DFT results

GaAlBN3 [#4] by r2SCAN → formation energy -1.11 eV/atom
ordered In1.5Ga1.5AsBi2 [#25] by PET-OMAD-S (machine-learned potential) → formation energy 0.00 eV/atom
Au-Ag-Pd-In compound Au3Ag4Pd2In3 [#156] by r²SCAN+rVV10 (remark: doubtful: it includes the strain energy of another functional's geometry) → formation energy -0.07 eV/atom
MnVFeSi [F-43m], 1 + 1 superlattice by PBEsol (remark: not the ground state) → formation energy -0.32 eV/atom
Y6PN2S3 [C2/m] by r2SCAN → formation energy -2.07 eV/atom
Cu-Sn compound Cu7Sn3 [#12] by LDA (remark: doubtful: it includes the strain energy of another functional's geometry) → formation energy 0.13 eV/atom
strontium titanium oxide SrTi2O5 [#5] by r2SCAN → formation energy -3.39 eV/atom
copper manganese gallium sulfide CuMnGaS3 [#8] by r2SCAN → formation energy -0.82 eV/atom
chalcopyrite CdSnP2 by rVV10 → formation energy -0.11 eV/atom [experimental value: formation enthalpy -89.8 kJ/mol]
Na4HgSb2 [R-3m] by r²SCAN+rVV10 → formation energy -0.44 eV/atom
Hf-Mn-Ir compound Hf3MnIr2 [#65] by r2SCAN → formation energy -0.73 eV/atom
scandium gallium oxide Sc3GaO [#63] by r²SCAN+D3(BJ)-ATM → formation energy -1.70 eV/atom